Simulation summary

Compound, Space group, System, Theory, Remark, Result
monoclinic MgZn₂Se₃, Cc, "antisite Mg on the Zn sublattice, lattice site 4a (0.0 0.25 0.5), growth environment most favourable for its incorporation", r2SCAN with HSE06 band edges, -, formation energy with Fermi level at valence band top (charge 0) 0.03 eV
tetragonal LaSnSb₂, P4/mmm, -, r2SCAN+rVV10, -, interband ε2 (0.5 eV) 91; interband ε2 (0.75 eV) 61; interband ε2 (1 eV) 36; interband ε2 (1.25 eV) 25; interband ε2 (1.5 eV) 20; interband ε2 (2 eV) 17
InGa2AlS6, C2/c, electrons, HSE06+SOC, -, "highest power factor over relaxation time (with a coefficient of at least 100 microvolt per K, 300 K) 3.6 ×10¹⁰ W/(m K² s); highest power factor over relaxation time (with a coefficient of at least 100 microvolt per K, 600 K) 21 ×10¹⁰ W/(m K² s)"
(SiO₂)₀.₃₄₃(Ga₂O₃)₀.₁₄₃(ZnO)₀.₂₈₆(WO₃)₀.₂₂₉ glass, -, -, r2SCAN with HSE06's shift, a learned potential made the glass, calculated Tauc gap 4.38 eV; refractive index at 633 nm 1.766
Ag2MgO4, I41/amd, -, HSE06, -, lattice thermal conductivity in its best direction at 300 K by the Boltzmann equation in HSE06 35.74 W/(m K)
hexagonal Ho(0001) deposited on orthorhombic TiGe₂(111), -, -, r2SCAN+rVV10, -, work of separation 3.03 J/m²; shortest distance across 2.81 Å; contact potential -1.07 eV
orthorhombic Fe₅Al₃, Cmmm, -, r²SCAN, -, wavelength (dip in reflectance) 650 nm; reflectance (dip in reflectance) 46 %
CrB-type ZrAl, Cmcm, -, HSE06, -, lowest optical phonon at the zone centre (negative if imaginary) 126.1 cm⁻¹
Ca2NBr, R-3m, holes, HSE06+SOC, "The holes are so heavy that they may hop rather than move in bands, which the calculation assumes", Seebeck coefficient at 600 K (doping 1e+18 per cm³) 908 μV/K; Seebeck coefficient at 600 K (doping 1e+19 per cm³) 710 μV/K; Seebeck coefficient at 600 K (doping 1e+20 per cm³) 512 μV/K; Seebeck coefficient at 600 K (doping 1e+21 per cm³) 313 μV/K
tetragonal KTi₄O₈, I4/m, -, r²SCAN, -, bulk modulus 148 GPa
pyrochlore Y₂Hf₂O₇, Fd3̄m, -, "strained cells' levels (r2SCAN, without spin-orbit coupling)", -, electrons' deformation potential 4.2 eV
monoclinic CuNb₂Te₄, C2/m, -, r²SCAN, -, "electrons per atom (filled shells, Cu 3d) 9.8; band centre from the Fermi level (filled shells, Cu 3d) -2.65 eV; electrons per atom (filled shells, Nb 4d) 4.4; band centre from the Fermi level (filled shells, Nb 4d) -2.22 eV; electrons per atom (filled shells, Te 5s) 1.8; band centre from the Fermi level (filled shells, Te 5s) -11.59 eV"